We ran r2SCAN+SOC on ZnAl4As4Se [R3m, rhombohedral] and found that its intrinsic Seebeck coefficient at 900 K with DOS scattering is -492 uV/K.

We ran HSE12s on HfZrTa4Mo2C6 [Pm, monoclinic] and found that its near-Fermi-level density of states (DOS, window half-width ≈ 0.4 eV) is 0.181 states/eV per atom.

When TiVAl2 [I4/mmm, tetragonal] is calculated with DFT-r2SCAN, the cell volume per atom is 15.3 A^3/atom.

We ran r2SCAN with HSE06 band edges on the bismuth self-interstitial in YBiO3 [Pnma, orthorhombic] (remark: further charges may be stable) and found that its (+3/+5) transition level above the valence band is 0.32 eV, its (+3/+5) transition level below the conduction band is 3.62 eV, its (+1/+3) transition level above the valence band is 1.73 eV and its (+1/+3) transition level below the conduction band is 2.21 eV.

When La2FeGaO6 [P21/c, monoclinic] is calculated with r2SCAN+U, the average partial charge on lanthanum by Bader partitioning is 2.16 e, the average partial charge on iron by Bader partitioning is 1.91 e, the average partial charge on gallium by Bader partitioning is 1.99 e and the average partial charge on oxygen by Bader partitioning is -1.37 e.

We ran DFT-r2SCAN on ScAu2In [Fm-3m] and found that its net magnetization is 0.00 Bohr magnetons per atom.

We ran DFT-r2SCAN on HfZr2Ni4Bi2Sb2 [I-42m] and found that its principal EFG component V_zz at the Hf site is -1.40 ×10²¹ V/m², its hafnium electric field gradient (EFG) asymmetry parameter is 0.00, its unsigned quadrupole coupling constant (QCC) of Hf is 114 MHz, its highest zero-field quadrupole resonance frequency of the Hf nuclei is 24.5 MHz, its principal EFG component V_zz at the Zr site is -2.49 ×10²¹ V/m² and its zirconium electric field gradient (EFG) asymmetry parameter is 0.00.

We ran DFT-r2SCAN on SrCoZn2Ga [P4/mmm] and found that its average partial charge on strontium by Bader partitioning is 1.37 e, its average partial charge on cobalt by Bader partitioning is -0.67 e, its average partial charge on zinc by Bader partitioning is -0.21 e and its average partial charge on gallium by Bader partitioning is -0.26 e.